| formula | symmetry | system | functional | result |
|---|---|---|---|---|
| Rb4U3SnS12 | Im-3m | - | r2SCAN+rVV10 | per-atom electron population of the occupied Rb(4p) states 6.0; band center ε_4p − E_VBM of occupied Rb states -10.37 eV; per-atom electron population of the occupied U(6d) states 3.0; per-atom electron population of the occupied U(5f) states 2.8; band center ε_5f − E_VBM of occupied U states -1.73 eV; per-atom electron population of the occupied Sn(5s) states 1.6 |
| AgAsS2 | C2/c | - | r2SCAN shifted to the HSE06 gap | calculated E_onset − Eg 0.12 eV; direct-transition absorption onset at α = 10 × 10⁴ cm⁻¹ 2.76 eV; α at 589 nm (direct transitions only) 0.00 per μm; ideal solar cell efficiency η (thickness L = 0.5 μm, direct absorption) 11.1 % |
| CaRuBN | P4/nmm | - | HSE06 hybrid DFT | calculated VBM–CBM gap 0.0 eV |
| Sc3Pd12In | P4/mmm | - | r2SCAN meta-GGA | real relative permittivity (n² − k²) at 633 nm 15; absorptive part ε2 of the complex permittivity for 633 nm light 25 |
| Ba2BiTaO6 | C2/m | +0.75% uniaxial strain along [001] | PET-MAD-S 1.6 (machine-learned potential) | mean atomic volume 16 Å3/atom |
| Hf2IrZn | Fm-3m | - | r2SCAN meta-GGA | mean atomic volume 18 Å3/atom |
| Cu3MoS4 | P-43m | - | r2SCAN meta-GGA | largest phonon frequency in the Brillouin zone 422 cm-1; arithmetic mean of the phonon frequencies 200 cm-1; first-moment Debye temperature 384 K; widest gap in the phonon density of states 94 cm-1; energy of zero-point lattice vibrations 37.2 meV/atom; isochoric specific heat capacity (298 K) 0.437 J/g·K |
| Mg14NiCrO16 | Pmmm | - | r2SCAN+U | net magnetic moment μ 0.0 μ_B/atom |
| AgTeO2F | P21/m | - | r2SCAN+rVV10 | main component Vzz of the EFG tensor at Ag -4.07 ×10²¹ V/m²; asymmetry parameter of the electric field gradient at Ag 0.80; main component Vzz of the EFG tensor at Te -68.0 ×10²¹ V/m²; asymmetry parameter of the electric field gradient at Te 0.01; main component Vzz of the EFG tensor at F 6.30 ×10²¹ V/m²; asymmetry parameter of the electric field gradient at F 0.77 |
| K2MgPt2O6 | C2/m | - | r2SCAN meta-GGA | electron effective mass 1.90 m_e |
| La2Cu2AsO2Se | P4mm | - | r2SCAN meta-GGA | main component Vzz of the EFG tensor at Se -5.32 ×10²¹ V/m²; asymmetry parameter of the electric field gradient at Se 0.00 |
| C10H12N2OS2 | P-1 | - | r2SCAN+rVV10 | electron effective mass 6.50 m_e |
| RbK2BN2 | I4/mmm | - | r2SCAN meta-GGA | mean atomic volume 20 Å3/atom |
| SrPd6Ge4 | P-6m2 | - | r2SCAN meta-GGA | worst-axis resistivity scaling figure of merit ρ0 × λ 23.5 ×10⁻¹⁶ Ω m² |
| C5H4O3N2 | Cmc21 | - | r2SCAN+rVV10 | calculated minimum vertical gap between the valence and conduction bands 3.22 eV |
| P-4m2 Ga2AsP(112) [zincblende (110)] on Fm-3m K2Se(110) | - | - | r2SCAN+rVV10 | separation work 0.624 J/m2; closest atomic contact across the interface 2.48 angstrom; potential step due to the interface dipole 2.45 eV |